Electrons as charge carriers in CaO6TiW [P-31c] was studied in HSE06 + spin-orbit coupling (remark: The electrons are so heavy that they may hop rather than move in bands, which the calculation assumes), where its peak thermoelectric power factor per relaxation time at 300 K equals 6.6 ×10¹⁰ W/(m K² s), its peak thermoelectric power factor per relaxation time at 600 K equals 9.5 ×10¹⁰ W/(m K² s) and its peak thermoelectric power factor per relaxation time at 900 K equals 10 ×10¹⁰ W/(m K² s). Holes in RbAuI3 [C2/m] was studied in HSE06 + spin-orbit coupling, where its peak thermoelectric power factor per relaxation time at 300 K equals 11 ×10¹⁰ W/(m K² s), its peak thermoelectric power factor per relaxation time at 600 K equals 26 ×10¹⁰ W/(m K² s) and its peak thermoelectric power factor per relaxation time at 900 K equals 33 ×10¹⁰ W/(m K² s). Hole transport in As2O11Te3 [P-1] was studied in r2SCAN + spin-orbit coupling, where its peak thermoelectric power factor per relaxation time at 300 K equals 8.5 ×10¹⁰ W/(m K² s), its peak thermoelectric power factor per relaxation time at 600 K equals 16 ×10¹⁰ W/(m K² s) and its peak thermoelectric power factor per relaxation time at 900 K equals 19 ×10¹⁰ W/(m K² s). Within HSE06 + spin-orbit coupling, hole transport in Ag3S4Sb [I-42m] is found to have a peak thermoelectric power factor per relaxation time at 300 K of 21 ×10¹⁰ W/(m K² s), a peak thermoelectric power factor per relaxation time at 600 K of 55 ×10¹⁰ W/(m K² s) and a peak thermoelectric power factor per relaxation time at 900 K of 76 ×10¹⁰ W/(m K² s). Holes in Sm3TlC [Pm-3m] was studied in r2SCAN + spin-orbit coupling (remark: The undoped crystal's own electrons and holes change the coefficient by 10 μV/K or more up to 10²⁰ per cm³ at 300 K, up to 10²¹ at 600 K and up to 10²¹ at 900 K, and the second set's often at heavier doping and lower temperature too. Those values hang on the overlap, and on giving electrons and holes the same relaxation time. r2SCAN can close a real gap. In the DFT code and without spin-orbit coupling, HSE06 gives these bands no gap), where its peak thermoelectric power factor per relaxation time at 300 K equals 10 ×10¹⁰ W/(m K² s), its peak thermoelectric power factor per relaxation time at 600 K equals 25 ×10¹⁰ W/(m K² s) and its peak thermoelectric power factor per relaxation time at 900 K equals 25 ×10¹⁰ W/(m K² s). Within r2SCAN + spin-orbit coupling, electrons as charge carriers in ordered Mg0.5Zn0.5Se [Pmn21] is found to have a peak thermoelectric power factor per relaxation time at 300 K of 1.7 ×10¹⁰ W/(m K² s), a peak thermoelectric power factor per relaxation time at 600 K of 4.6 ×10¹⁰ W/(m K² s) and a peak thermoelectric power factor per relaxation time at 900 K of 8.3 ×10¹⁰ W/(m K² s). Hole transport in spinel MgSe4Y2 was studied in r2SCAN + spin-orbit coupling, where its peak thermoelectric power factor per relaxation time at 300 K equals 7.0 ×10¹⁰ W/(m K² s), its peak thermoelectric power factor per relaxation time at 600 K equals 18 ×10¹⁰ W/(m K² s) and its peak thermoelectric power factor per relaxation time at 900 K equals 28 ×10¹⁰ W/(m K² s). Within HSE06 + spin-orbit coupling, hole transport in potassium nonahydridorhenate(VII) [P-62m] (remark: The holes are so heavy that they may hop rather than move in bands, which the calculation assumes) is found to have a peak thermoelectric power factor per relaxation time at 300 K of 4.2 ×10¹⁰ W/(m K² s), a peak thermoelectric power factor per relaxation time at 600 K of 5.1 ×10¹⁰ W/(m K² s) and a peak thermoelectric power factor per relaxation time at 900 K of 5.3 ×10¹⁰ W/(m K² s). Holes in Ba(OCN)I [Pnma] was studied in HSE06 + spin-orbit coupling, where its peak thermoelectric power factor per relaxation time at 300 K equals 7.3 ×10¹⁰ W/(m K² s), its peak thermoelectric power factor per relaxation time at 600 K equals 11 ×10¹⁰ W/(m K² s) and its peak thermoelectric power factor per relaxation time at 900 K equals 12 ×10¹⁰ W/(m K² s). Hole transport in antiperovskite BiNSr3 was studied in HSE06 + spin-orbit coupling, where its peak thermoelectric power factor per relaxation time at 300 K equals 3.0 ×10¹⁰ W/(m K² s), its peak thermoelectric power factor per relaxation time at 600 K equals 7.5 ×10¹⁰ W/(m K² s) and its peak thermoelectric power factor per relaxation time at 900 K equals 14 ×10¹⁰ W/(m K² s). Hole transport in GaHf2Pt2Sb [I-42d] was studied in HSE06 + spin-orbit coupling, where its peak thermoelectric power factor per relaxation time at 300 K equals 7.9 ×10¹⁰ W/(m K² s), its peak thermoelectric power factor per relaxation time at 600 K equals 21 ×10¹⁰ W/(m K² s) and its peak thermoelectric power factor per relaxation time at 900 K equals 32 ×10¹⁰ W/(m K² s). Holes in cubic RbCdF3 [Pm-3m] was studied in HSE06 + spin-orbit coupling, where its peak thermoelectric power factor per relaxation time at 300 K equals 35 ×10¹⁰ W/(m K² s), its peak thermoelectric power factor per relaxation time at 600 K equals 64 ×10¹⁰ W/(m K² s) and its peak thermoelectric power factor per relaxation time at 900 K equals 89 ×10¹⁰ W/(m K² s). Within HSE06 + spin-orbit coupling, holes in Ga(SO4)F [C2/c] is found to have a peak thermoelectric power factor per relaxation time at 300 K of 7.4 ×10¹⁰ W/(m K² s), a peak thermoelectric power factor per relaxation time at 600 K of 16 ×10¹⁰ W/(m K² s) and a peak thermoelectric power factor per relaxation time at 900 K of 21 ×10¹⁰ W/(m K² s). Within r2SCAN + spin-orbit coupling, hole transport in Ba2O6PrSb [Fm-3m] is found to have a peak thermoelectric power factor per relaxation time at 300 K of 34 ×10¹⁰ W/(m K² s), a peak thermoelectric power factor per relaxation time at 600 K of 57 ×10¹⁰ W/(m K² s) and a peak thermoelectric power factor per relaxation time at 900 K of 67 ×10¹⁰ W/(m K² s). Within r2SCAN + spin-orbit coupling, holes in Ag4HfTe4 [I-42m] is found to have a peak thermoelectric power factor per relaxation time at 300 K of 7.4 ×10¹⁰ W/(m K² s), a peak thermoelectric power factor per relaxation time at 600 K of 20 ×10¹⁰ W/(m K² s) and a peak thermoelectric power factor per relaxation time at 900 K of 29 ×10¹⁰ W/(m K² s). Electrons in NaCa2Si3O8(OH) [P-1] was studied in HSE06 + spin-orbit coupling, where its peak thermoelectric power factor per relaxation time at 300 K equals 2.9 ×10¹⁰ W/(m K² s), its peak thermoelectric power factor per relaxation time at 600 K equals 8.0 ×10¹⁰ W/(m K² s) and its peak thermoelectric power factor per relaxation time at 900 K equals 14 ×10¹⁰ W/(m K² s). Holes in Y2Be2GeO7 [P-421m] was studied in r2SCAN + spin-orbit coupling (remark: The holes are so heavy that they may hop rather than move in bands, which the calculation assumes), where its peak thermoelectric power factor per relaxation time at 300 K equals 18 ×10¹⁰ W/(m K² s), its peak thermoelectric power factor per relaxation time at 600 K equals 19 ×10¹⁰ W/(m K² s) and its peak thermoelectric power factor per relaxation time at 900 K equals 18 ×10¹⁰ W/(m K² s). Electrons as charge carriers in Au3Sb4Y3 [I-43d] was studied in r2SCAN + spin-orbit coupling (remark: The undoped crystal's own electrons and holes change the coefficient by 10 μV/K or more up to 10¹⁸ per cm³ at 600 K and up to 10¹⁹ at 900 K, and the second set's often at heavier doping and lower temperature too. Those values hang on the gap, and on giving electrons and holes the same relaxation time. r2SCAN usually makes a gap too narrow. HSE06 gives these bands a gap of 0.86 eV), where its peak thermoelectric power factor per relaxation time at 300 K equals 12 ×10¹⁰ W/(m K² s), its peak thermoelectric power factor per relaxation time at 600 K equals 32 ×10¹⁰ W/(m K² s) and its peak thermoelectric power factor per relaxation time at 900 K equals 45 ×10¹⁰ W/(m K² s). Within HSE06 + spin-orbit coupling, electrons as charge carriers in Ba2S2SnTe2 [P21/m] is found to have a peak relaxation-time-normalized power factor at 300 K with S at least 100 μV K⁻¹ in absolute value of 4.7 ×10¹⁰ W/(m K² s), a peak relaxation-time-normalized power factor at 600 K with S at least 100 μV K⁻¹ in absolute value of 16 ×10¹⁰ W/(m K² s) and a peak relaxation-time-normalized power factor at 900 K with S at least 100 μV K⁻¹ in absolute value of 36 ×10¹⁰ W/(m K² s). Electrons as charge carriers in scandium sesquisulfide [C2/c] was studied in HSE06 + spin-orbit coupling, where its peak relaxation-time-normalized power factor at 300 K with S at least 100 μV K⁻¹ in absolute value equals 12 ×10¹⁰ W/(m K² s). Electrons in Sn3SeS3 [P21/m] was studied in r2SCAN + spin-orbit coupling (remark: The undoped crystal's own electrons and holes change the coefficient by 10 μV/K or more up to 10¹⁹ per cm³ at 300 K, up to 10²⁰ at 600 K and up to 10²⁰ at 900 K, and the second set's often at heavier doping and lower temperature too. Those values, of which some even have their sign reversed, hang on the overlap, and on giving electrons and holes the same relaxation time. r2SCAN can close a real gap. HSE06 gives these bands a gap of 0.20 eV), where its peak relaxation-time-normalized power factor at 300 K with S at least 100 μV K⁻¹ in absolute value equals 16 ×10¹⁰ W/(m K² s). Hole transport in Ga2STe2 [Imm2] was studied in HSE06 + spin-orbit coupling, where its peak thermoelectric power factor per relaxation time at 300 K equals 8.7 ×10¹⁰ W/(m K² s), its peak thermoelectric power factor per relaxation time at 600 K equals 31 ×10¹⁰ W/(m K² s) and its peak thermoelectric power factor per relaxation time at 900 K equals 56 ×10¹⁰ W/(m K² s). Holes in Cu2CdGeSe2S2 [C2] was studied in r2SCAN + spin-orbit coupling (remark: The undoped crystal's own electrons and holes change the coefficient by 10 μV/K or more up to 10¹⁸ per cm³ at 600 K and up to 10¹⁹ at 900 K, and the second set's often at heavier doping and lower temperature too. Those values, of which some even have their sign reversed, hang on the gap, and on giving electrons and holes the same relaxation time. r2SCAN usually makes a gap too narrow. HSE06 gives these bands a gap of 1.18 eV), where its peak thermoelectric power factor per relaxation time at 300 K equals 16 ×10¹⁰ W/(m K² s), its peak thermoelectric power factor per relaxation time at 600 K equals 46 ×10¹⁰ W/(m K² s) and its peak thermoelectric power factor per relaxation time at 900 K equals 72 ×10¹⁰ W/(m K² s). Holes in MgHg3S4 [P-43m] was studied in r2SCAN + spin-orbit coupling (remark: The undoped crystal's own electrons and holes change the coefficient by 10 μV/K or more up to 10¹⁹ per cm³ at 900 K, and the second set's often at heavier doping and lower temperature too. Those values hang on the gap, and on giving electrons and holes the same relaxation time. r2SCAN usually makes a gap too narrow. HSE06 gives these bands a gap of 1.36 eV), where its peak thermoelectric power factor per relaxation time at 300 K equals 18 ×10¹⁰ W/(m K² s), its peak thermoelectric power factor per relaxation time at 600 K equals 49 ×10¹⁰ W/(m K² s) and its peak thermoelectric power factor per relaxation time at 900 K equals 78 ×10¹⁰ W/(m K² s). Within r2SCAN + spin-orbit coupling, electrons as charge carriers in B2BiCaGaO7 [Cmm2] is found to have a peak thermoelectric power factor per relaxation time at 300 K of 5.6 ×10¹⁰ W/(m K² s), a peak thermoelectric power factor per relaxation time at 600 K of 8.9 ×10¹⁰ W/(m K² s) and a peak thermoelectric power factor per relaxation time at 900 K of 8.6 ×10¹⁰ W/(m K² s). Electrons as charge carriers in Bi2O4Sr [C2/m] was studied in HSE06 + spin-orbit coupling, where its peak thermoelectric power factor per relaxation time at 300 K equals 11 ×10¹⁰ W/(m K² s), its peak thermoelectric power factor per relaxation time at 600 K equals 21 ×10¹⁰ W/(m K² s) and its peak thermoelectric power factor per relaxation time at 900 K equals 30 ×10¹⁰ W/(m K² s). Hole transport in CrLaN4Y [P21/m] was studied in HSE06 + spin-orbit coupling, where its peak thermoelectric power factor per relaxation time at 300 K equals 9.9 ×10¹⁰ W/(m K² s), its peak thermoelectric power factor per relaxation time at 600 K equals 19 ×10¹⁰ W/(m K² s) and its peak thermoelectric power factor per relaxation time at 900 K equals 24 ×10¹⁰ W/(m K² s). Within r2SCAN + spin-orbit coupling, electrons as charge carriers in Na4O5Te [P-1] is found to have a peak thermoelectric power factor per relaxation time at 300 K of 2.8 ×10¹⁰ W/(m K² s), a peak thermoelectric power factor per relaxation time at 600 K of 7.6 ×10¹⁰ W/(m K² s) and a peak thermoelectric power factor per relaxation time at 900 K of 13 ×10¹⁰ W/(m K² s). Within HSE06 + spin-orbit coupling, electrons in ZnAlBS4 [I-4] is found to have a peak relaxation-time-normalized power factor at 300 K with S at least 100 μV K⁻¹ in absolute value of 3.4 ×10¹⁰ W/(m K² s). Within r2SCAN + spin-orbit coupling, hole transport in O8SnTi3 [P2] is found to have a peak thermoelectric power factor per relaxation time at 300 K of 14 ×10¹⁰ W/(m K² s), a peak thermoelectric power factor per relaxation time at 600 K of 24 ×10¹⁰ W/(m K² s) and a peak thermoelectric power factor per relaxation time at 900 K of 27 ×10¹⁰ W/(m K² s). Electrons in SrAg2SiSe4 [I222] was studied in HSE06 + spin-orbit coupling, where its peak relaxation-time-normalized power factor at 600 K with S at least 100 μV K⁻¹ in absolute value equals 5.8 ×10¹⁰ W/(m K² s) and its peak relaxation-time-normalized power factor at 900 K with S at least 100 μV K⁻¹ in absolute value equals 17 ×10¹⁰ W/(m K² s). Holes in Sr2AgCuO4 [P4/mmm] was studied in r2SCAN + spin-orbit coupling (remark: The undoped crystal's own electrons and holes change the coefficient by 10 μV/K or more up to 10²¹ per cm³ at 300 K, up to 10²¹ at 600 K and up to 10²¹ at 900 K, and the second set's often at heavier doping and lower temperature too. Those values hang on the overlap, and on giving electrons and holes the same relaxation time. r2SCAN can close a real gap. HSE06 gives these bands no gap), where its peak thermoelectric power factor per relaxation time at 300 K equals 0.90 ×10¹⁰ W/(m K² s), its peak thermoelectric power factor per relaxation time at 600 K equals 3.5 ×10¹⁰ W/(m K² s) and its peak thermoelectric power factor per relaxation time at 900 K equals 6.4 ×10¹⁰ W/(m K² s).